DFT (r2SCAN) run on Li6AgSi2 (space group P-3m1) finished: unit cell volume = 133.3 Å³, number of atoms in the cell = 9
WC run on Ca3Cd2Ge4 (space group C2/m) finished: unit cell volume (18 atoms) = 411.2 Å³
HSE06+D3 run on Si3C (space group I-42d) finished: unit cell volume = 225.1 Å³, number of formula units Z = 4
DFT (r2SCAN) run on Ir2AgGa (space group P4/mmm) finished: unit cell volume (Z = 1) = 59.36 Å³, volume per atom = 14.84 Å³
SCAN+rVV10 run on Sb2S2Te (space group I4/mmm) finished: unit cell volume = 252.5 Å³, number of formula units Z = 2
GAM run on HfTiNi2Si2 (space group R3m) finished: unit cell volume (hexagonal axes, 18 atoms) = 266.6 Å³, volume per atom = 14.81 Å³
DFT (LDA) run on Pd3Bi2 (space group P-6m2) finished: unit cell volume (5 atoms) = 99.20 Å³, volume per atom = 19.84 Å³
DFT (PBEsol) run on fcc Rh finished: unit cell volume (4 atoms) = 54.47 Å³
HISS run on NiTa7 (space group P4/mmm) finished: unit cell volume (Z = 1) = 136.4 Å³
DFT (LDA) run on TaAs2 (space group C2/m) finished: unit cell volume (Z = 4) = 209.9 Å³
DFT (LDA) run on In4PAsSb2 (space group R3m) finished: unit cell volume (hexagonal axes) = 717.7 Å³, number of formula units Z = 3, volume per atom = 29.90 Å³
hybrid DFT (HSE06) run on ScV2O6 (space group Cm) finished: unit cell volume = 245.2 Å³, number of formula units Z = 2, volume per atom = 13.62 Å³
CHGNet 0.3.0 (machine-learned potential) run on Sc (space group Fm-3m) finished: unit cell volume (4 atoms) = 98.61 Å³
r²SCAN+rVV10 run on GeTeSe (space group P1) finished: unit cell volume = 180.8 Å³, number of atoms in the cell = 6
DFT (PBEsol) run on TiMo2Sn (space group Ama2) finished: unit cell volume (Z = 4) = 261.6 Å³
PET-OMAD-S (machine-learned potential) run on HgIn (space group R-3m) finished: unit cell volume (hexagonal axes) = 147.2 Å³, number of formula units Z = 3